First-principles data

Within HSE06+SOC, negative charge carriers (e⁻) in potassium hexahydroxostannate (space group R-3, rhombohedral) is found to have a 900 K Seebeck coefficient when doped to 1e+18 carriers per cubic centimeter of -528 uV/K, a 900 K Seebeck coefficient when doped to 1e+19 carriers per cubic centimeter of -332 uV/K and a 900 K Seebeck coefficient when doped to 1e+20 carriers per cubic centimeter of -151 uV/K.
Within HSE06+SOC, negative charge carriers (e⁻) in Au2BaS3SeSn (space group P1, triclinic) is found to have a 900 K Seebeck coefficient when doped to 1e+18 carriers per cubic centimeter of -552 uV/K, a 900 K Seebeck coefficient when doped to 1e+19 carriers per cubic centimeter of -357 uV/K, a 900 K Seebeck coefficient when doped to 1e+20 carriers per cubic centimeter of -187 uV/K and a 900 K Seebeck coefficient when doped to 1e+21 carriers per cubic centimeter of -89 uV/K.